Al3Cu4 (space group R3)
functional: hybrid DFT (HSE06)
unit cell volume (hexagonal axes, 21 atoms): 276.6 Å³

CaIr3 (space group Cmcm)
functional: DFT (r2SCAN)
volume of the unit cell: 282.6 Å³
number of formula units Z: 4

AgCuHgZnI6 (space group C2)
functional: r2SCAN+rVV10
unit-cell volume: 698.0 Å³
number of atoms in the cell: 20

PTaO4 (space group Cmmm)
functional: DFT-PBEsol
cell volume V: 113.4 Å³
number of atoms in the cell: 12

NiCrO3 (space group P-1)
functional: r2SCAN+U
volume of the unit cell: 95.90 Å³
number of atoms in the cell: 10

Ni4Pt2Fe3Mn3 (space group P2/m)
functional: SevenNet-l3i5 (machine-learned potential)
remark: doubtful: it relaxed to a cell whose proportions differ from the given one's by over 8%
volume of the unit cell: 146.8 Å³
number of formula units Z: 1

NaLaCu2Sb2 (space group P-6m2)
functional: DFT (r2SCAN)
cell volume V (Z = 1): 149.9 Å³

Sn2GeSeTe2 (space group P3m1)
functional: DFT-PBEsol
cell volume: 334.3 Å³
number of formula units Z: 2

GaAl3In2As4P2 (space group Cm)
functional: DFT (LDA)
volume of the conventional unit cell (24 atoms): 556.1 Å³

AuLi2NaI4 (space group I-42m)
functional: r2SCAN+SOC
unit-cell volume (16 atoms): 570.0 Å³

Zn2Zr3Hf3O2 (space group Cm)
functional: hybrid DFT (HSE06)
cell volume (20 atoms): 332.6 Å³

BaMgSbF (space group P4/nmm)
functional: vdW-DF-C09
unit cell volume (8 atoms): 202.8 Å³